Simulation summary

According to HSE06, HfZrO2Se2 (space group R3m) has a calculated lowest direct bandgap of 2.49 eV.
According to HSE06, Ca3Al2N4 (space group C2/c) has a calculated lowest direct bandgap of 3.75 eV.
At the PBE level, MgBrF5 (space group Imma) shows a calculated lowest direct bandgap of 3.25 eV.
According to HSE06, Mo2PoO8 (space group P-3m1) has a calculated lowest direct bandgap of 4.71 eV.
At the HSE06 level, Li3SF (space group Pm-3m) shows a calculated lowest direct bandgap of 5.74 eV.
At the HSE06 level, As2Se3 (space group R-3m) shows a calculated lowest direct bandgap of 0.63 eV. In the lab, As2Se3 (phase not stated) shows a smallest direct gap of 2.2 eV (single crystal, optical absorption and photoconduction).
According to HSE06, zinc-blende BeSe (space group F-43m) has a calculated lowest direct bandgap of 5.37 eV. In the lab, it shows a smallest direct gap of 5.5 eV (zincblende, direct gap at zone centre).
According to r2SCAN, NaTaO3 (space group R3m) has a calculated lowest direct bandgap of 3.73 eV. In experiments on NaTaO3 (orthorhombic, Pnma), the band gap is 4.1 eV (direct).
According to HSE06, Fr2TeI4Br2 (space group I4/mmm) has a calculated lowest direct bandgap of 2.31 eV.
According to HSE06, PdSe6Br2 (space group P-1) has a calculated lowest direct bandgap of 1.51 eV.
At the HSE06 level, orthorhombic potassium dihydrogen phosphate shows a calculated lowest direct bandgap of 7.25 eV, a ρ_calc of 2.25 g cm⁻³ and a signed distance to the hull of all other phases (positive above) of -18 meV per atom. When KH2PO4 (I-42d) is measured, the band gap is 7.0 eV (298 K) and the density is 2.34 g/cm³ (single crystal).
At the HSE06 level, Ag2PbHg2O4 (space group P4/nbm) shows a calculated lowest direct bandgap of 2.17 eV.
At the HSE06 level, Rb3TbF6 (space group R3) (remark: 4f levels left out) shows a calculated lowest direct bandgap of 8.27 eV.
According to HSE06, Rb2LiAgPo2 (space group P-4m2) has a calculated lowest direct bandgap of 1.33 eV and a calculated band gap in the presence of spin-orbit coupling of 0.61 eV.
At the HSE06 level, NaLiLu2O4 (space group P2/c) shows a calculated lowest direct bandgap of 5.64 eV, a ρ_calc of 7.43 g cm⁻³ and a signed distance to the hull of all other phases (positive above) of 10 meV per atom.
According to HSE06, AcSBr (space group Pbca) has a calculated lowest direct bandgap of 4.13 eV.
At the r2SCANh level, BaMg2Sb2 (space group P-3m1) shows a calculated lowest direct bandgap of 2.40 eV, a calculated band gap in the presence of spin-orbit coupling of 1.37 eV, a ρ_calc of 4.40 g cm⁻³ and a signed distance to the hull of all other phases (positive above) of -115 meV per atom. Experimentally, it has a density of 4.47 g/cm³ (Al2CaSi2 type, X-ray density).
At the HSE06 level, Er2AuCl7 (space group C2) (remark: 4f levels left out) shows a calculated lowest direct bandgap of 4.90 eV.
According to r2SCAN+U, LiY5Mo2O12 (space group Cm) has a calculated lowest direct bandgap of 1.52 eV.
According to r2SCAN+U, YNi2ScO6 (space group R3) has a calculated lowest direct bandgap of 0.86 eV.
At the HSE06 level, CsBaLaWO6 (space group F-43m) shows a calculated lowest direct bandgap of 3.95 eV.
According to HSE06, K2CuVSe4 (space group Fddd) has a calculated lowest direct bandgap of 2.10 eV.
At the HSE06 level, cesium hexafluorohafnate (Cs2HfF6) (space group P-3m1) shows a calculated lowest direct bandgap of 9.68 eV.
At the r2SCAN level, K2Na2O(O2) (space group P-6m2) shows a calculated lowest direct bandgap of 2.37 eV.